DFT results

DFT (r2SCAN) run on rhombohedral Mn2Co4GaSn (space group R-3m, No. 166) finished: total spin moment = 9.74 μB/formula unit
DFT (PBE) run on SrPbNi4O6 (space group Cmmm) (remark: another spin order may be lower) finished: magnetic moment per formula unit = 1.74 μB
DFT (r2SCAN) run on tetragonal Hf5N4 (space group I4/m, No. 87) (remark: the magnetic order is undecided) finished: magnetic moment = 0.28 μB/formula unit
optB88-vdW run on LiNbO3-type NiTiO3 (remark: not the ground state) finished: magnetic moment per formula unit = 2.0 μB
PBE+U run on tetragonal CaGd2HgO5 (space group I4/mcm, No. 140) (remark: another spin order may be lower) finished: net moment per formula unit = 14.00 μB
DFT (r2SCAN) run on cubic NiIr3 (space group Pm-3m, No. 221) finished: magnetic moment = 2.23 μB/formula unit
DFT (r2SCAN) run on Zr3Cu4Ge4 (space group Immm) finished: magnetic moment per formula unit = 0.00 μB
DFT (PBEsol) run on cubic CoTa (space group Pm-3m, No. 221) (remark: not the ground state) finished: net magnetic moment = 1.58 μB per formula unit
HSEsol run on rhombohedral AgBiSn2Se4 (space group R3m, No. 160) finished: total spin moment = 0.00 μB per formula unit
r²SCAN+rVV10 run on orthorhombic BiSb3O4Br4 (space group Amm2, No. 38) finished: magnetic moment per formula unit = 0.00 μB
DFT (r2SCAN) run on orthorhombic Zr8MoSn2 (space group Immm, No. 71) finished: magnetic moment = 0.49 μB/formula unit
DFT (r2SCAN) run on tetragonal RaTa2N4 (space group I4/mmm, No. 139) finished: total magnetic moment = 0.00 μB per formula unit
r²SCAN+rVV10 run on trigonal CsNaLa2Th5Sb8 (space group P-3m1, No. 164) finished: net magnetic moment = 0.00 μB per formula unit
DFT (LDA) run on tetragonal W2MnB2 (space group P4/mbm, No. 127) (remark: other calculations of this phase find no net moment) finished: total spin moment = 1.69 μB per formula unit
DFT (r2SCAN) run on rhombohedral ZnScO (space group R-3m, No. 166) finished: magnetic moment = 0.00 μB/formula unit
DFT (r2SCAN) run on monoclinic Ca(SCN)2 (space group Pm, No. 6) finished: total spin moment = 0.00 μB/formula unit